First-principles data

compound & symmetry & theory & remark & κ_el (DMFT, PM phase, T = 600 K) [W/(m K)] & paramagnetic PF (DMFT, 600 K) [μW/(cm K²)] \\
\hline
chromium tungsten oxide CrWO4 & Cmmm & r2SCAN+DMFT at 600 K & with mostly assumed scattering & 13.9 & 18.2 \\